r2SCAN predicts that LuCoSn [Pnma] has a field gradient Vzz (Lu) of -9.19 ×10²¹ V/m², a field gradient's asymmetry (Lu) of 0.49, a quadrupole coupling size (Lu) of 775 MHz, a highest NQR line (Lu) of 162 MHz, a field gradient Vzz (Co) of 4.13 ×10²¹ V/m² and a field gradient's asymmetry (Co) of 0.61. HSE06 predicts that NaMg2V3O10 [P-1] has a calculated band gap of 4.44 eV. r2SCAN gives LiSrAlF6 (LiSAF) (calculated at 300 K) a frequency below which heat is carried (50%) of 48 cm-1 and a frequency below which heat is carried (90%) of 131 cm-1. r2SCAN gives La3Pt2B2N3 [I4/mmm] a states at Fermi level with spin-orbit coupling of 0.22 per eV per atom and a cohesive energy with spin-orbit coupling of 6.17 eV/atom. r2SCAN predicts that Ba12Pd6Bi [Im-3] has a calculated band gap with spin-orbit coupling of 0.00 eV. r2SCAN+rVV10 gives amorphous C0.43Si0.31H0.26 (density 1.889 g/cm³) (remark: a learned potential made the glass; this method failed its lab check; its conductivities tend to be low) a Allen-Feldman thermal conductivity (600 K) of 0.856 W/(m K). r2SCAN+rVV10 with HSE06 band edges gives the point defect V(Ga) in Ga2TeS2 [Cc] (Wyckoff site 4a, x = 0, y = 0.07, z = 0) (remark: further charges may be stable) a transition level above valence band (-2/-3) of 1.93 eV and a transition level below conduction band (-2/-3) of 0.60 eV. r2SCAN predicts that Ca3Sn5 [Cmcm] has a resistivity times mean free path along worst axis of 38.6 ×10⁻¹⁶ Ω m². PET-OMAD-S (machine-learned potential) predicts that Mg2YSi2 [P4/mmm] ((001) in-plane biaxial strain of +0.8%) has a lowest optical phonon at the zone centre (negative if imaginary) of 137.7 cm⁻¹. r2SCAN predicts that PtZn7Ge8As12P4 [P1] has a bulk modulus of 74 GPa. r2SCAN predicts that BaMg2Ag3 [Cmcm] has a bulk modulus of 39 GPa. r2SCAN gives SrCa2GaO [P4/mmm] a plasma frequency of 3.23 eV, a rms Fermi velocity of 4.02 ×10⁵ m/s, a resistivity times mean free path of 22.6 ×10⁻¹⁶ Ω m², a lowest plasma frequency of 1.89 eV, a highest plasma frequency of 3.73 eV and a resistivity times mean free path along best axis of 16.4 ×10⁻¹⁶ Ω m². r2SCAN gives Tm6RuTe2 [P-62m] a volume of 25.4 Å³/atom. r2SCAN predicts that LaY2Ga [P4/mmm] has a bulk modulus of 45 GPa. r2SCAN with HSE06 band edges predicts that P on Hf's site in monoclinic HfO2 [P21/c] has a transition level above valence band (+1/-1) of 3.02 eV and a transition level below conduction band (+1/-1) of 2.67 eV. r2SCAN+rVV10 predicts that Tl2ZrI8 [C2/m] has an energy above hull of 81 meV/atom, a cohesive energy of 2.72 eV/atom, a density of 5.37 g/cm³ and a formation energy with spin-orbit coupling of -0.663 eV/atom. r2SCAN predicts that Sc3Ni3Ga [Cmcm] has a colour CIELAB (L*) of 76, a colour CIELAB (a*) of 1, a colour CIELAB (b*) of 0.00 and a colour CIELAB (C*) of 1. r2SCAN gives SrIr2As2 [I4/mmm] a permittivity at 633 nm (ε1) of 5.2 and a permittivity at 633 nm (ε2) of 13. r2SCAN predicts that Sr2Pt6SiB [R-3m] has a reflectance (450 nm) of 54 %, a reflectance (550 nm) of 53 %, a reflectance (633 nm) of 57 % and a reflectance (650 nm) of 57 %. r2SCAN predicts that Ag2InGaS4 [I-4] (remark: signs depend on the cell's orientation) has an ions' part of the Pockels coefficient (r41) of -1.79 pm/V, an ions' part of the Pockels coefficient (r63) of -1.72 pm/V, an ions' part of the Pockels coefficient (r51) of -0.03 pm/V and an ions' part of the Pockels coefficient (r13) of -0.09 pm/V. r2SCAN gives Y2Ni2Ag3 [Cmmm] an elastic constant (C44) of 29.4 GPa, an elastic constant (C55) of 53.3 GPa and an elastic constant (C66) of 35.0 GPa. WC gives Hf3CoNi2Si3 [P3m1] (+4.5% [0001] uniaxial strain) a density of states within about 0.2 eV of the Fermi level of 0.650 states/eV per atom. PBEsol predicts that YGeS [P4/nmm] has a lowest optical phonon at the zone centre (negative if imaginary) of 80.45 cm⁻¹. LDA predicts that NbRu2CN2 [Amm2] has a density of states within about 0.2 eV of the Fermi level of 0.610 states/eV per atom. r2SCAN predicts that YZr2B6 [P6/mmm] has an energy above competing phases of 24 meV/atom, a cohesive energy of 6.75 eV/atom and a states at Fermi level of 0.17 per eV per atom. r2SCAN predicts that Pt4AgB [C2/c] has a field gradient Vzz (Ag) of 2.55 ×10²¹ V/m², a field gradient's asymmetry (Ag) of 0.50, a field gradient Vzz (B) of 0.17 ×10²¹ V/m², a field gradient's asymmetry (B) of 0.94, a quadrupole coupling size (B) of 0.164 MHz and a highest NQR line (B) of 0.093 MHz. r2SCAN gives Fe6Al2C [I4/mmm] a largest atomic moment of 2.38 μB, a magnetisation of 1.53 T, a size of the spin polarisation at Fermi level of 51 % and a lead of parallel spins over the best other order of 20 meV per magnetic atom. r2SCAN predicts that the Ga2PBi (1 1 0) surface [I-42d] (d_slab = 8.3 Å) has a surface electron affinity of 3.77 eV. r2SCAN gives Zr4Cu3 [I4/mmm] a mean Bader basin volume (Zr) of 18.1 Å³ and a mean Bader basin volume (Cu) of 17.5 Å³. r2SCAN+rVV10 predicts that C8H16N2S4 [P21/c] has a field gradient Vzz (N) of -7.92 ×10²¹ V/m², a field gradient's asymmetry (N) of 0.02, a quadrupole coupling size (N) of 3.92 MHz and a highest NQR line (N) of 2.96 MHz. r2SCAN predicts that Ni5PdAl6 [Cmmm] has a unscreened plasma energy of free electrons of 6.78 eV, a least unscreened plasma energy over polarisations of 6.72 eV, a lowest plasmon of 18.13 eV, a sunlight absorbed by an opaque piece of 37 %, a daylight through a 10 nm film of 46 % and a width of hyperbolic range of 0.00 eV. MACE-MPA-0 (machine-learned potential) gives BaMoPO6 [P312] a volume of 14.2 Å³/atom.